Simulation summary

| Formula | Space group | Functional | Remark | Formation energy referenced to the F222 phases of AgIn2NiBi2 and AgIn2NiSb2 [meV atom⁻¹] |
|---|---|---|---|---|
| Ag2In4Ni2Bi3Sb | C2 | r2SCAN | doubtful: the cell and its end members may not have kept one structure | -4.839 |